[HSE06 + SOC] K2Mg5Sn3 [I4/mmm], electrons: Seebeck coefficient (1e+18 cm⁻³ doping, 900 K) = -45 uV/K, Seebeck coefficient (1e+19 cm⁻³ doping, 900 K) = -46 uV/K, Seebeck coefficient (1e+20 cm⁻³ doping, 900 K) = -55 uV/K, Seebeck coefficient (1e+21 cm⁻³ doping, 900 K) = -87 uV/K
[r2SCAN + SOC] calcium zirconium borate (CaZr(BO₃)₂) [#148], valence-band holes: Seebeck coefficient (1e+18 cm⁻³ doping, 900 K) = 832 uV/K, Seebeck coefficient (1e+19 cm⁻³ doping, 900 K) = 634 uV/K, Seebeck coefficient (1e+20 cm⁻³ doping, 900 K) = 435 uV/K, Seebeck coefficient (1e+21 cm⁻³ doping, 900 K) = 238 uV/K
[r2SCAN + SOC] BaY₂S₄ [#62], valence-band holes: Seebeck coefficient (1e+18 cm⁻³ doping, 900 K) = 685 uV/K, Seebeck coefficient (1e+19 cm⁻³ doping, 900 K) = 487 uV/K, Seebeck coefficient (1e+20 cm⁻³ doping, 900 K) = 293 uV/K, Seebeck coefficient (1e+21 cm⁻³ doping, 900 K) = 130 uV/K
[HSE06 + SOC] SrGa2S4 [Cccm], electrons: Seebeck coefficient (1e+18 cm⁻³ doping, 900 K) = -606 uV/K, Seebeck coefficient (1e+19 cm⁻³ doping, 900 K) = -410 uV/K, Seebeck coefficient (1e+20 cm⁻³ doping, 900 K) = -228 uV/K, Seebeck coefficient (1e+21 cm⁻³ doping, 900 K) = -85 uV/K
[HSE06 + SOC] Ca₂ZrO₄ [#55], conduction-band electrons: Seebeck coefficient (1e+18 cm⁻³ doping, 900 K) = -676 uV/K, Seebeck coefficient (1e+19 cm⁻³ doping, 900 K) = -478 uV/K, Seebeck coefficient (1e+20 cm⁻³ doping, 900 K) = -286 uV/K, Seebeck coefficient (1e+21 cm⁻³ doping, 900 K) = -119 uV/K
[r2SCAN + SOC] WO2(SeO3) [Cc], holes: Seebeck coefficient (1e+18 cm⁻³ doping, 900 K) = 777 uV/K, Seebeck coefficient (1e+19 cm⁻³ doping, 900 K) = 578 uV/K, Seebeck coefficient (1e+20 cm⁻³ doping, 900 K) = 380 uV/K, Seebeck coefficient (1e+21 cm⁻³ doping, 900 K) = 185 uV/K
[HSE06 + SOC] Rb₆Si₂O₇ [#14], valence-band holes: Seebeck coefficient (1e+18 cm⁻³ doping, 900 K) = 775 uV/K, Seebeck coefficient (1e+19 cm⁻³ doping, 900 K) = 577 uV/K, Seebeck coefficient (1e+20 cm⁻³ doping, 900 K) = 378 uV/K, Seebeck coefficient (1e+21 cm⁻³ doping, 900 K) = 179 uV/K
[HSE06 + SOC] potassium hexafluorohafnate (K₂HfF₆) [#15], valence-band holes (remark: The holes are so heavy that they may hop rather than move in bands, which the calculation assumes): Seebeck coefficient (1e+18 cm⁻³ doping, 900 K) = 835 uV/K, Seebeck coefficient (1e+19 cm⁻³ doping, 900 K) = 637 uV/K, Seebeck coefficient (1e+20 cm⁻³ doping, 900 K) = 438 uV/K, Seebeck coefficient (1e+21 cm⁻³ doping, 900 K) = 236 uV/K
[r2SCAN + SOC] rhombohedral LaAlO3 [R-3c], electrons: Seebeck coefficient (1e+18 cm⁻³ doping, 900 K) = -659 uV/K, Seebeck coefficient (1e+19 cm⁻³ doping, 900 K) = -461 uV/K, Seebeck coefficient (1e+20 cm⁻³ doping, 900 K) = -267 uV/K, Seebeck coefficient (1e+21 cm⁻³ doping, 900 K) = -101 uV/K
[r2SCAN + SOC] AgHgPS₄ [#7], conduction-band electrons: Seebeck coefficient (1e+18 cm⁻³ doping, 900 K) = -524 uV/K, Seebeck coefficient (1e+19 cm⁻³ doping, 900 K) = -329 uV/K, Seebeck coefficient (1e+20 cm⁻³ doping, 900 K) = -166 uV/K, Seebeck coefficient (1e+21 cm⁻³ doping, 900 K) = -87 uV/K
[r2SCAN + SOC] Li₂C₆H₄O₈S₂·2H₂O [#2], valence-band holes (remark: The holes are so heavy that they may hop rather than move in bands, which the calculation assumes): Seebeck coefficient (1e+18 cm⁻³ doping, 900 K) = 766 uV/K, Seebeck coefficient (1e+19 cm⁻³ doping, 900 K) = 568 uV/K, Seebeck coefficient (1e+20 cm⁻³ doping, 900 K) = 368 uV/K, Seebeck coefficient (1e+21 cm⁻³ doping, 900 K) = 160 uV/K
[HSE06 + SOC] BaCa2Bi2 [P-3m1], holes: Seebeck coefficient (1e+18 cm⁻³ doping, 900 K) = 649 uV/K, Seebeck coefficient (1e+19 cm⁻³ doping, 900 K) = 486 uV/K, Seebeck coefficient (1e+20 cm⁻³ doping, 900 K) = 298 uV/K, Seebeck coefficient (1e+21 cm⁻³ doping, 900 K) = 142 uV/K